{"compound": "Mg2B2O5", "space_group": "P-1", "system": "(10-1) surface, ending in O over Mg, from the bulk band edges", "method": "r2SCAN meta-GGA", "surface electron affinity [eV]": 0.6}
{"compound": "Ca2ScMoO6", "space_group": "P21/c", "system": "(10-1) surface, ending in O over O and O, from the bulk band edges", "method": "HSE06 hybrid DFT", "surface electron affinity [eV]": 3.3}
{"compound": "BaCe2FeS5", "space_group": "I4/mcm", "system": "(101) surface, ending in 1.5 S (out of 2 S) over Ce, from the bulk band edges", "method": "r2SCAN meta-GGA", "surface electron affinity [eV]": 4.4}
{"compound": "In₄As₃P(010)", "space_group": "Pmm2, No. 25", "system": "terminated by InAs over InAs and InP, from the bulk band edges", "method": "HSE06 hybrid DFT", "surface electron affinity [eV]": 4.6}